DFT results

According to r²SCAN, Ca3Au4In2 (space group C2/m) has an interband ε_2 at 3 eV of 6.8 and an interband ε_2 at 5 eV of 6.1. At the r²SCAN level, Zr3AgC (space group Cmcm) shows an interband ε_2 at 0.5 eV of 49, an interband ε_2 at 0.75 eV of 36, an interband ε_2 at 1 eV of 33, an interband ε_2 at 1.25 eV of 29, an interband ε_2 at 1.5 eV of 26 and an interband ε_2 at 2 eV of 16. At the r²SCAN level, Ta3Ir4Al (space group P4/mmm) shows an interband ε_2 at 3 eV of 21 and an interband ε_2 at 5 eV of 12. At the r²SCAN level, Sr2Au5Ga4 (space group Fmmm) shows an interband ε_2 at 0.5 eV of 92, an interband ε_2 at 0.75 eV of 61, an interband ε_2 at 1 eV of 45, an interband ε_2 at 1.25 eV of 32, an interband ε_2 at 1.5 eV of 22 and an interband ε_2 at 2 eV of 13. According to r2SCAN+rVV10, Sc3SbTe2 (space group C2/c) has an interband ε_2 at 0.5 eV of 17, an interband ε_2 at 0.75 eV of 5.2, an interband ε_2 at 1 eV of 3.4, an interband ε_2 at 1.25 eV of 3.9, an interband ε_2 at 1.5 eV of 4.9 and an interband ε_2 at 2 eV of 6.2. At the r²SCAN level, HfV4Mo (space group F-43m) shows an interband ε_2 at 3 eV of 20 and an interband ε_2 at 5 eV of 9.6. According to r²SCAN, ScAuAl (space group P-62m) has an interband ε_2 at 3 eV of 12 and an interband ε_2 at 5 eV of 6.6. At the r²SCAN level, YbAgAuSi2 (space group I-4m2) shows an interband ε_2 at 3 eV of 12 and an interband ε_2 at 5 eV of 8.0. According to r²SCAN, PtSi (space group I4/mcm) has an interband ε_2 at 0.5 eV of 24, an interband ε_2 at 0.75 eV of 21, an interband ε_2 at 1 eV of 16, an interband ε_2 at 1.25 eV of 7.7, an interband ε_2 at 1.5 eV of 4.2 and an interband ε_2 at 2 eV of 3.4. At the r²SCAN level, Sr2Cu3Al6 (space group P-62m) shows an interband ε_2 at 0.5 eV of 53, an interband ε_2 at 0.75 eV of 76, an interband ε_2 at 1 eV of 67, an interband ε_2 at 1.25 eV of 36, an interband ε_2 at 1.5 eV of 21 and an interband ε_2 at 2 eV of 17. At the r²SCAN level, PtTl2 (space group I4/mcm) shows an interband ε_2 at 0.5 eV of 79, an interband ε_2 at 0.75 eV of 72, an interband ε_2 at 1 eV of 73, an interband ε_2 at 1.25 eV of 53, an interband ε_2 at 1.5 eV of 33 and an interband ε_2 at 2 eV of 16. At the r²SCAN level, Li8CdTl3 (space group Cm) shows an interband ε_2 at 0.5 eV of 59, an interband ε_2 at 0.75 eV of 34, an interband ε_2 at 1 eV of 22, an interband ε_2 at 1.25 eV of 16, an interband ε_2 at 1.5 eV of 13 and an interband ε_2 at 2 eV of 8.6.